- HfSSe (C2/m), at 6 GPa: r²SCAN+D3(BJ) directional harmonic mean hole mass ⟨1/mh*⟩⁻¹ 0.378 m_e
- GaSr4Zn3 (Pmm2, orthorhombic): DFT-r2SCAN magnetization M 0.1 μ_B/atom
- SnZn (P-6m2, hexagonal): DFT-PBEsol volume per atom 22 Å³ per atom
- Cl3EuRb (R3c, rhombohedral): r²SCAN+rVV10 electron effective mass 0.46 m_e
- HfO6Pb2Zr (P1, triclinic), under an applied pressure of 6 GPa: DFT-PBEsol volume per atom 14 Å³ per atom
- Al2Se2Te2Zn (C2, monoclinic): r²SCAN+rVV10 (remark: without LO-TO splitting) top zone-centre optical mode 358 cm⁻¹
- BiSc4SnTe2 (P2/m, monoclinic): r²SCAN+rVV10 resistivity × MFP, worst axis 26.7 ×10⁻¹⁶ Ω m²
- CuSiZr (Pnma, orthorhombic): DFT-r2SCAN average interband ε₂ between 800 and 2500 nm 27
- CoGa3Sc (Pm-3m, cubic): DFT-r2SCAN logarithmic derivative of the magnetic moment with respect to volume 5.94, bulk modulus under hydrostatic loading 109 GPa
- AuCe2OP2 (P-1, triclinic): DFT-r2SCAN energy above the convex hull 0.0 meV/atom, E_coh 5.39 eV/atom, ρ 7.51 g/cc, DFT+SOC formation energy -1.900 eV/atom
- B4CoFe3Y4 (P-42m, tetragonal), double counting: fixed, bands: pbesol, kelvin: 600: PBEsol+DMFT at 600 K with a fixed double counting, paramagnetic calculated paramagnetic-phase band gap from dynamical mean-field theory 0.0 eV, DMFT mass renormalization 1.54, γ_DMFT per f.u. 59.1 mJ/(mol K²), largest long-lived local moment along one axis in paramagnetic DMFT 0.67 μB, largest instantaneous local magnetic moment along one axis from DMFT 1.86 μB
- Ca3P2S8 (P-3m1, trigonal): DFT-r2SCAN electron effective mass 0.57 m_e